Simulation summary

crystal  space group  theory  result
BaP3  P21/c  SevenNet-0 (machine-learned potential)  cell volume V 413.5 Å³; number of formula units Z 4
ilmenite CdSnO3  R-3  DFT (PBEsol)  cell volume V (hexagonal axes) 402.7 Å³; number of formula units Z 6
CrFePtCu  P-1  r2SCAN meta-GGA  cell volume V 213.0 Å³; number of atoms in the cell 16
CaWS4  I41/a  r2SCAN+SOC  cell volume V 585.7 Å³; number of atoms in the cell 24
cubic ZrBaO₃  -  PET-OMAD-S (machine-learned potential)  cell volume V (5 atoms) 73.19 Å³
Mo₃S₄Te₂  P3m1  rev-vdW-DF2  cell volume V 186.5 Å³; number of formula units Z 1
Mn₂CaP₂  I4/mmm  r2SCAN meta-GGA  cell volume V (10 atoms) 182.8 Å³
Ta19O20  I41/amd  r2SCAN meta-GGA  cell volume V (Z = 4) 1933 Å³
CuPd₂Mg  Fm3̄m  DFT (PBEsol)  cell volume V 224.1 Å³; number of formula units Z 4
Bi₄STe₂Se₃  Cm  HSE06+D3  cell volume V 609.2 Å³; number of formula units Z 2; volume per atom 30.46 Å³
GaNiFeMn  Imm2  PET-OMat-S (machine-learned potential)  cell volume V (8 atoms) 94.91 Å³
SnPb₃SeTe₃  P4/mmm  DFT (PBEsol)  cell volume V 252.9 Å³; number of atoms in the cell 8
Ca₂K₅P₃  I4/mmm  r2SCAN meta-GGA  cell volume V 623.7 Å³; number of formula units Z 2; volume per atom 31.18 Å³
B3AlP3As  Pmm2  LAK  cell volume V 114.9 Å³; number of atoms in the cell 8
AuAs  Cmcm  r2SCAN+D4  cell volume V (8 atoms) 170.3 Å³
Al₆Rh₄NbTa  I4/mmm  r2SCAN meta-GGA  cell volume V 343.7 Å³; number of atoms in the cell 24
Rb₂Tl₂TeSe  C2/c  DFT (PBEsol)  cell volume V (24 atoms) 973.2 Å³; volume per atom 40.55 Å³
BiRbO₂  C2/c  r2SCAN+D3(BJ)  cell volume V (Z = 4) 330.5 Å³; volume per atom 20.66 Å³
Cu₂BaSiSe₄  I222  r2SCAN+rVV10  cell volume V 396.6 Å³; number of formula units Z 2
WMoSe2Te2  P3m1  r2SCAN+rVV10  cell volume V 138.2 Å³; number of formula units Z 1
PaRb₂F₇  C2/c  r2SCAN+rVV10  cell volume V (40 atoms) 645.6 Å³
CaZr3N4  Pm-3m  r2SCAN meta-GGA  cell volume V 99.20 Å³; number of formula units Z 1; volume per atom 12.40 Å³
Tl2ThCl6  P-3m1  r2SCAN+rVV10  cell volume V 264.7 Å³; number of atoms in the cell 9
SnGeO₄  I4̄  SevenNet-l3i5 (machine-learned potential)  cell volume V 239.0 Å³; number of formula units Z 2
MoBiN₃  P4mm  rev-vdW-DF2  cell volume V 71.46 Å³; number of atoms in the cell 5
Ga₄PtCs₆S₁₀  P1̄  r2SCAN meta-GGA  cell volume V 669.5 Å³; number of atoms in the cell 21
Cd₂GeSiP₄  I4̄  WC  cell volume V 346.7 Å³; number of formula units Z 2
Pt₃V  P2₁/m  DFT (PBEsol)  cell volume V (Z = 4) 230.2 Å³
Al₂FeY  Cmcm  r2SCAN meta-GGA  cell volume V (16 atoms) 295.0 Å³
Cu₂PmLiAs₂  P3̄m1  r2SCAN meta-GGA  cell volume V (6 atoms) 101.4 Å³
Hf₂Nb₄C₃  C2/m  DFT (PBE)  cell volume V 267.1 Å³; number of formula units Z 2
RbTlGeS3  C2/m  r2SCAN+rVV10  cell volume V (Z = 4) 678.5 Å³